Simulation summary

With r2SCAN shifted to the HSE06 gap, we obtain for Ca$_3$P$_{14}$Si$_8$ (space group P2$_1$/c, No. 14) a refractive index along the c axis at 589 nm of 3.46, an index of refraction along b at a wavelength of 589 nm of 3.60 and a refractive index n at 589 nm for polarisation normal to (100) of 3.67.
In experiments on NiSn (phase not stated), the formation enthalpy is -62.7 kJ/mol (298 K). Calculations on NiSn (space group P6/mmm, No. 191) with r2SCAN meta-GGA yield a formation energy from the elements of -0.17 eV atom⁻¹.
With r2SCAN meta-GGA, we obtain for rhombohedral B$_{13}$C$_2$ a net magnetic moment μ of 0.00 Bohr magnetons per atom.
Calculations on Au$_2$Cu$_3$Pd$_3$ (space group Cmmm, No. 65) ((001) in-plane biaxial strain of -1%) with HSE06 hybrid DFT yield an average DOS within approximately ±0.2 eV of the Fermi level of 0.257 states/eV per atom.
Calculations on AuSnGeTe3 (space group P2_1/m) with r2SCAN+rVV10 yield an orbital-resolved DOS at E$_F$ for Au 5d (eV⁻¹ per Au atom) of 0.13, an orbital-resolved DOS at E$_F$ for Sn 5s (eV⁻¹ per Sn atom) of 0.11, an orbital-resolved DOS at E$_F$ for Sn 5p (eV⁻¹ per Sn atom) of 0.11, an orbital-resolved DOS at E$_F$ for Ge 4s (eV⁻¹ per Ge atom) of 0.17, an orbital-resolved DOS at E$_F$ for Ge 4p (eV⁻¹ per Ge atom) of 0.092 and an orbital-resolved DOS at E$_F$ for Te 5s (eV⁻¹ per Te atom) of 0.010.
Calculations on Mg3Al2 (space group P4132) with r2SCAN meta-GGA yield a bulk modulus B$_0$ of 56 GPa.
With r2SCAN and r2SCAN+rVV10, we obtain for BaCaMgSbAs (space group Cmc21) a highest longitudinal-optic (LO) polar mode frequency of 296 cm⁻¹.
With r2SCAN meta-GGA, we obtain for AuNbPt (space group Cmcm, No. 63) a free-carrier plasma energy without interband screening of 4.84 eV, a lowest bare plasma energy over all polarisations of 2.64 eV, a lowest plasmon frequency of 12.44 eV, an opaque-surface solar absorptance α$_{sol}$ of 42 %, a fraction of daylight transmitted by a 10-nm-thick film of 21 % and a width of the hyperbolic region of 0.00 eV.
With HSE06 hybrid DFT, we obtain for TlCeVCl6 (space group P-31c) a computed VBM–CBM gap of 3.75 eV.
Calculations on Ga4AlP3As2 (space group Imm2) with GGA-PBEsol yield a min. optical phonon freq. at Γ (imag. as negative) of 66.17 cm⁻¹.
With HSE06+D3, we obtain for Ga2TeS (space group R3m) (-1% uniaxial strain along [1-100]) a computed lowest direct band-gap energy E$_{dir}$ of 1.393 eV, an energy relative to the unstrained structure of 0.726 meV atom⁻¹ and an axial stress under uniaxial loading (tensile positive) of -0.803 GPa.
Calculations on AuCuHfMg (space group F$\bar{4}$3m, No. 216) with r2SCAN meta-GGA yield an ε$_2$^inter(3 eV) of 8.8 and an ε$_2$^inter(5 eV) of 9.2.
Calculations on CuO$_8$S$_2$Sn (space group P$\bar{1}$, No. 2) with r2SCAN meta-GGA yield an electron effective mass of 20.00 m0.
With r2SCAN meta-GGA, we obtain for Ti6FeSb2 (space group P-62m) a density of states at the Fermi level with spin-orbit coupling of 0.84 per eV per atom.
With r2SCAN+rVV10, we obtain for CsK$_2$Se$_4$V (space group I$\bar{4}$2m, No. 121) a K quadrupolar coupling magnitude of 4.76 MHz, a highest nuclear quadrupole resonance frequency of potassium of 2.38 MHz, a vanadium electric field gradient (V$_{zz}$) of 0.64 ×10²¹ V/m², an asymmetry parameter η of the V EFG tensor of 0.00, a V quadrupolar coupling magnitude of 0.808 MHz and a highest nuclear quadrupole resonance frequency of vanadium of 0.173 MHz.
With HSE06 hybrid DFT, we obtain for CrCs$_4$S$_2$Se$_2$ (space group C2, No. 5) a mass per unit volume of 3.753 g/cc, an average distance from each atom to its closest neighbor of 2.825 angstrom, a unit-cell parameter a of 15.41 angstrom, a length of lattice vector b of 7.166 angstrom, a c-axis lattice parameter of 7.157 angstrom and a lattice parameter β (conventional cell) of 115.6 deg.
With r2SCAN+rVV10, we obtain for AuCsTe (0 0 1) (space group Pmma, No. 51) (outermost layer CsTe, subsurface 2 Au) a computed surface bandgap E$_g$ of 1.39 eV.
With r2SCAN meta-GGA, we obtain for Ba$_2$Pd$_4$Sn$_3$Sr (space group P$\bar{4}$m2, No. 115) an ε$_1$ at 633 nm of -4.1 and an imaginary dielectric function ε$_2$(633 nm) of 9.6.
With PET-OMat-S (machine-learned potential), we obtain for Mn2PtNi9 (space group P-3m1) a VRH shear modulus G of 86.68 GPa, a Hill-averaged Young's modulus of 225.5 GPa, a maximum phonon frequency at Γ (simulation cell) of 276.8 cm⁻¹, an E$_{mix}$ (ref. MnNi$_3$ and PtNi$_3$, both Pm$\bar{3}$m) of 5.080 meV atom⁻¹, a Poisson's ratio (Voigt–Reuss–Hill average) of 0.300 and an aggregate compressional wave velocity V$_P$ of 5.529 km/s.
Calculations on Fe$_4$ScZr (space group F$\bar{4}$3m, No. 216) with r2SCAN meta-GGA yield a formation energy from the elements of -0.21 eV atom⁻¹.
With r2SCAN meta-GGA, we obtain for Ga$_3$Nb$_4$Ta (space group I4/mcm, No. 140) a computed VBM–CBM gap of 0.00 eV.
With PET-MAD-S 1.6 (machine-learned potential), we obtain for Al$_4$As$_4$B$_3$Sb$_3$ (space group R3m, No. 160) a formation energy from the elements of -0.05 eV atom⁻¹.
Calculations on In$_2$Sb$_2$SeTe$_5$ (space group Pm, No. 6) with r2SCAN+D3(BJ) yield an atomic volume of 31.0 Å3/atom.
Calculations on electrons as charge carriers in C$_9$H$_9$Br$_2$CuN$_2$ (space group C2/m, No. 12) with HSE06+SOC (remark: The electrons are so heavy that they may hop rather than move in bands, which the calculation assumes) yield a thermoelectric power at 600 K and a carrier density of 1e+18 cm⁻³ of -757 uV/K, a thermoelectric power at 600 K and a carrier density of 1e+19 cm⁻³ of -559 uV/K, a thermoelectric power at 600 K and a carrier density of 1e+20 cm⁻³ of -360 uV/K and a thermoelectric power at 600 K and a carrier density of 1e+21 cm⁻³ of -156 uV/K.
With r2SCAN meta-GGA, we obtain for Ni$_4$O$_{19}$Sr$_{12}$ (space group Pmmm, No. 47) a computed VBM–CBM gap of 0.00 eV.
Calculations on AuCaIn (space group Pnma, No. 62) with r2SCAN meta-GGA yield a mass per unit volume of 8.15 g/cc, an energy relative to competing phases of -44 meV atom⁻¹, an atomisation energy per atom of 3.40 eV atom⁻¹ and an electronic density of states at the Fermi level N(E$_F$) of 0.38 per eV per atom.
With r2SCAN meta-GGA, we obtain for CoFePtTa (space group Pmmm, No. 47) a Ta 5d electron count per atom (filled states) of 4.0, a band center ε_5d − E$_F$ of occupied Ta states of -3.66 eV, a Fe 3d electron count per atom (filled states) of 6.8, a band center ε_3d − E$_F$ of occupied Fe states of -2.81 eV, a Co 3d electron count per atom (filled states) of 7.9 and a band center ε_3d − E$_F$ of occupied Co states of -2.02 eV.
With r2SCAN+rVV10, we obtain for PRbS$_2$Se (space group Immm, No. 71) a one-dimensional r.m.s. amplitude of vibration of rubidium atoms at 0 K of 0.058 angstrom, a one-dimensional r.m.s. amplitude of vibration of phosphorus atoms at 0 K of 0.053 angstrom, a one-dimensional r.m.s. amplitude of vibration of selenium atoms at 0 K of 0.051 angstrom and a one-dimensional r.m.s. amplitude of vibration of sulfur atoms at 0 K of 0.067 angstrom.
With r2SCAN+rVV10, we obtain for BaGa$_2$Te$_4$ (space group Cccm, No. 66) an electron effective mass of 0.26 m0.
Calculations on Pnma Ni2Si(101) on Pn-3m Ag2O(110) with r2SCAN+rVV10 yield a shortest nearest-neighbor distance across the interface of 1.64 angstrom and an interface dipole of 0.488 eV.
Calculations on Li$_2$O (space group Fm$\bar{3}$m, No. 225) (under +2.25% shear between [001] and [110]) with rigid-ion Morse (force field) yield an energy relative to the unstrained structure of 0.876 meV atom⁻¹ and a σ$_{shear}$ of 1.514 GPa.
Calculations on ZrNi2Si2 (space group I4/mmm) (-0.75% biaxial strain in the (110) plane) with optB86b-vdW yield an average DOS within approximately ±0.2 eV of the Fermi level of 0.569 states/eV per atom, an energy relative to the unstrained structure of 1.587 meV atom⁻¹ and a mean biaxial stress (tension positive) of -2.438 GPa.